According to DFT-r2SCAN, NbCo3NiAg in R3m (at p = 6 GPa) has a lattice parameter a of 4.658 angstrom, a length of lattice vector c of 11.86 angstrom, a mass per unit volume of 9.753 g/cm³, a ⟨dNN⟩ of 2.463 angstrom, a d_min(Ni–first shell) of 2.382 angstrom and a maximum first-shell Ni–neighbour separation r_max of 2.398 angstrom. Experimentally, GdRh2 (Fd-3m) has a = 7.514 Å (C15 Cu2Mg type). According to DFT-PBE, cubic Laves phase GdRh2 has a lattice parameter a of 7.575 angstrom.